{"compound": "rhombohedral Lu2TeS2", "space_group": "R-3m, No. 166", "method": "DFT-HSE06", "computed least direct gap [eV]": 3.58, "computed band gap with spin-orbit coupling [eV]": 2.07}
{"compound": "tetragonal CaMn3O4", "space_group": "I-42m, No. 121", "method": "DFT-HSE06", "computed least direct gap [eV]": 2.34}
{"compound": "TiSnF6", "space_group": "R-3", "method": "DFT-r2SCAN", "computed least direct gap [eV]": 2.77}
{"compound": "BaRhF6", "space_group": "R-3m", "method": "DFT-HSE06", "computed least direct gap [eV]": 2.25}